{"formula": "orthorhombic Pd1 Pt2", "sg": "Immm", "xc": "EAM (force field)", "volume of the unit cell (Z = 2) [Å³]": 89.00}
{"formula": "rhombohedral As2 Ga1 In4 N3", "sg": "R3m", "xc": "PET-MAD-S 1.6 (machine-learned potential)", "volume of the unit cell (hexagonal axes) [Å³]": 572.3, "number of atoms in the cell": 30}
{"formula": "TaGa3", "sg": "I4/mmm", "xc": "GGA-PBEsol", "volume of the unit cell (Z = 2) [Å³]": 124.5, "volume per atom [Å³]": 15.56}
{"formula": "rhombohedral Al1 Cl6 V1", "sg": "R-3", "xc": "GGA-PBEsol", "volume of the unit cell (hexagonal axes, Z = 3) [Å³]": 484.7, "volume per atom [Å³]": 20.20}
{"formula": "hexagonal Au2 Sn3", "sg": "P6_3/mmc", "xc": "r²SCAN", "volume of the unit cell [Å³]": 243.6, "number of atoms in the cell": 10}
{"formula": "orthorhombic Ga1 Si1 Sr2", "sg": "Amm2", "xc": "GGA-PBEsol", "volume of the unit cell [Å³]": 227.6, "number of atoms in the cell": 8, "volume per atom [Å³]": 28.45}
{"formula": "trigonal Mo2 S3 Se1", "sg": "P3m1", "xc": "GFN1-xTB (tight binding)", "remark": "doubtful: it relaxed to a cell whose proportions differ from the given one's by over 8%", "volume of the unit cell [Å³]": 110.7, "number of formula units Z": 1}
{"formula": "Ga4SnSb2Te", "sg": "I-42m", "xc": "r²SCAN", "volume of the unit cell (Z = 2) [Å³]": 470.1}
{"formula": "rhombohedral Ce1 O5 Yb4", "sg": "R-3m", "xc": "r2SCAN+U", "volume of the unit cell (hexagonal axes) [Å³]": 423.3, "number of atoms in the cell": 30}
{"formula": "cubic Fe4 P12 Zr1", "sg": "Im-3", "xc": "r²SCAN", "volume of the unit cell [Å³]": 460.0, "number of atoms in the cell": 34}
{"formula": "rhombohedral Al1 Ga1 Mg1 O4", "sg": "R3m", "xc": "r²SCAN", "volume of the unit cell (hexagonal axes, Z = 3) [Å³]": 215.9}
{"formula": "orthorhombic Ni2 Zn1", "sg": "Immm", "xc": "DFT-LDA", "volume of the unit cell [Å³]": 64.47, "number of atoms in the cell": 6}
{"formula": "monoclinic As1 In3 P1 Sb1", "sg": "C2", "xc": "GGA-PBEsol", "volume of the unit cell [Å³]": 351.3, "number of formula units Z": 2}
{"formula": "tetragonal H4 K2 Mg1", "sg": "I4/mmm", "xc": "PET-OMat-S+D3(BJ) (machine-learned potential)", "volume of the unit cell [Å³]": 210.1, "number of formula units Z": 2, "volume per atom [Å³]": 15.01}
{"formula": "tetragonal Br1 Co1 Li5 N2", "sg": "P4/mmm", "xc": "r²SCAN", "volume of the unit cell (9 atoms) [Å³]": 126.6, "volume per atom [Å³]": 14.07}
{"formula": "HfWSi4", "sg": "P2/c", "xc": "MACE-MPA-0 (machine-learned potential)", "volume of the unit cell [Å³]": 176.3, "number of atoms in the cell": 12}
{"formula": "orthorhombic O2 S1 Y2", "sg": "Immm", "xc": "r²SCAN", "volume of the unit cell [Å³]": 193.5, "number of formula units Z": 2}
{"formula": "rock-salt HfN", "sg": "Fm-3m", "xc": "r²SCAN", "volume of the unit cell [Å³]": 92.96, "number of atoms in the cell": 8}
{"formula": "orthorhombic Ag3 Sn1 Y2", "sg": "Fmmm", "xc": "r²SCAN", "volume of the unit cell [Å³]": 1099, "number of formula units Z": 8}
{"formula": "tetragonal Ag4 Se3", "sg": "I4_1/amd", "xc": "MACE-MPA-0 (machine-learned potential)", "volume of the unit cell [Å³]": 809.4, "number of formula units Z": 4}
{"formula": "thortveitite (Sc2Si2O7)", "sg": "C2/m", "xc": "GGA-PBEsol", "volume of the unit cell [Å³]": 253.0, "number of formula units Z": 2}
{"formula": "TiCu3", "sg": "P4/mmm", "xc": "GGA-PBEsol", "volume of the unit cell [Å³]": 49.80, "number of atoms in the cell": 4, "volume per atom [Å³]": 12.45}
{"formula": "orthorhombic ordered Hf0.75Ti0.25O2", "sg": "Immm", "xc": "GGA-PBE", "volume of the unit cell [Å³]": 292.6, "number of atoms in the cell": 24}
{"formula": "rhombohedral Al1 As1 B1 Sb1", "sg": "R3m", "xc": "DFT-LDA", "volume of the unit cell (hexagonal axes, Z = 3) [Å³]": 240.3, "volume per atom [Å³]": 20.02}